| formula | symmetry | system | method | longitudinal modulus, as AMSET was given it [GPa] |
|---|---|---|---|---|
| tetragonal Mg$_2$CdZn$_2$Te$_5$ | I$\bar{4}$m2, No. 119 | - | strained cells' stresses (r2SCAN+rVV10) | 66 |
| monoclinic Rb$_2$ZrTe$_3$ | P2$_1$/c, No. 14 | - | strained cells' stresses (r2SCAN+rVV10) | 25 |
| monoclinic PoSe$_2$ | C2/m, No. 12 | - | strained cells' stresses (r2SCAN+rVV10) | 53 |
| YCuTe2 | P3m1 | temperature: 600, carriers: electrons, doping: 19 | strained cells' stresses (r2SCAN+rVV10) | 93 |
| ZrSiO3 | R-3 | - | strained cells' stresses (r2SCAN+U+rVV10) | 187 |
| triclinic Bi$_3$W$_2$SbO$_{12}$ | P1, No. 1 | - | strained cells' stresses (r2SCAN) | 114 |
| trigonal SrZn$_2$N$_2$ | P$\bar{3}$m1, No. 164 | - | strained cells' stresses (r2SCAN) | 233 |
| Be4Te3Se | P-43m | temperature: 300, carriers: electrons, doping: 19 | strained cells' stresses (r2SCAN+rVV10) | 126 |
| rhombohedral ZnInAsSe | R3m, No. 160 | - | strained cells' stresses (r2SCAN) | 96 |
| hexagonal InTe | P6$_3$/mmc, No. 194 | temperature: 300, bands: hse06, carriers: electrons, doping: 19 | strained cells' stresses (r2SCAN+rVV10) | 40 |
| orthorhombic MgZn$_2$Se$_3$ | Cmc2$_1$, No. 36 | temperature: 900, bands: hse06, carriers: electrons, doping: 19 | strained cells' stresses (r2SCAN+rVV10) | 93 |
| Zn2Ga3RhO8 | R-3m | temperature: 300, bands: hse06, carriers: electrons, doping: 19 | strained cells' stresses (r2SCAN) | 307 |